* orthorhombic Ta$_{6}$Mn$_{5}$Fe (Immm): DFT (r2SCAN) unit cell volume (24 atoms) 339.1 Å³
* Pb2GeS4 (P21): r2SCAN+rVV10 unit cell volume 352.2 Å³, number of formula units Z 2
* tetragonal CoPtCu$_{2}$ (P4mm): EAM (force field) unit cell volume (4 atoms) 48.55 Å³
* trigonal GdYO$_{3}$ (P3m1): MACE-MPA-0 (machine-learned potential) unit cell volume 70.69 Å³, number of formula units Z 1
* LiVO2(OH)2 (C2): r2SCAN+rVV10 unit cell volume 167.7 Å³, number of formula units Z 2
* orthorhombic LaCuHf$_{2}$N$_{4}$ (Cmcm): r2SCAN+SOC unit cell volume (32 atoms) 405.1 Å³
* orthorhombic BeCd$_{2}$Te$_{3}$ (Cmc2$_{1}$): DFT (r2SCAN) unit cell volume (24 atoms) 729.0 Å³, volume per atom 30.37 Å³
* Li8BaSrB4O12 (Cmmm): DFT-PBE unit cell volume 592.5 Å³, number of atoms in the cell 52
* trigonal In$_{2}$AlN$_{3}$ (P$\bar{3}$m1): DFT-PBE unit cell volume 68.93 Å³, number of atoms in the cell 6
* Pt2AuIn (P4/mmm): DFT (LDA) unit cell volume 64.66 Å³, number of formula units Z 1
* rhombohedral CuZr$_{2}$N (R3m): PET-OMat-S (machine-learned potential) unit cell volume (hexagonal axes, 12 atoms) 187.2 Å³
* CaCdGe (P-62m): MACE-MPA-0 (machine-learned potential) unit cell volume 210.4 Å³, number of formula units Z 3
* rhombohedral Ge$_{4}$SnSiN$_{8}$ (R3m): DFT-PBEsol unit cell volume (hexagonal axes) 428.7 Å³, number of atoms in the cell 42, volume per atom 10.21 Å³
* tetragonal In$_{2}$PdNi (P4/mmm): HSEsol unit cell volume 63.46 Å³, number of formula units Z 1
* tetragonal YInN$_{2}$ (P4/mmm): DFT-PBE unit cell volume (Z = 1) 56.05 Å³
* rhombohedral Hf$_{3}$Co$_{4}$Zn (R$\bar{3}$m): hybrid DFT (HSE06) (remark: doubtful) unit cell volume (hexagonal axes, 24 atoms) 373.6 Å³